- ordered CdPbSb0.5P0.5As [P1]: DFT (PBEsol) volume of the unit cell 482.2 Å³, number of atoms in the cell 16